First-principles data

crystal, symmetry, system, method, remark, result, measured
ScRu6Ga5, Immm, -, r²SCAN, -, mean atomic volume 14 Å³/atom, -
Heusler Ni2VSn, -, -, r²SCAN+rVV10, -, local spin moment on V 1.53 Bohr magnetons, -
AgGaS2 (AGS), R-3m, -, rMS-RPBEl, doubtful: it includes the strain energy of another functional's geometry, formation energy per atom -0.2 eV atom⁻¹, "AgGaS2 (I-42d): formation enthalpy = -302.8 kJ/mol (298 K, EMF)"
Zr6FeBi2, P-62m, -, GGA-PBEsol, -, bulk modulus 114 GPa, -
CsKSe, F-43m, -, PET-OMat-S+D3(BJ) (machine-learned potential), -, longitudinal wave speed cL in a polycrystal 2.573 km s⁻¹; vt (polycrystal) 1.226 km s⁻¹; θD^el 116.7 K, -
MgCd2ZnSe4, R3m, -, MACE-MPA-0 (machine-learned potential), -, lowest zone-centre optic mode frequency (negative when imaginary) 28.16 cm-1, -
BaTe3O7, P21/c, -, r²SCAN, -, specific heat at constant volume at 298 K 0.346 kJ/(kg K), -
KVO3 (potassium metavanadate), Pbcm, "(010)-oriented surface, top layer O, then K, from the bulk band edges", r²SCAN, -, CBM depth below vacuum 3.6 eV, -